Compound & System & Functional & Remark & Electron potential energy step due to the dopant, SiO2 side minus Si side [eV] \\
\hline
phosphorus impurity on the Si site at the Si(001)/SiO2 interface, structural model including a dimer & 1.69 x 10^14 cm^-2 & r²SCAN & includes band bending; an idealized interface; this method failed its lab check & -0.43 \\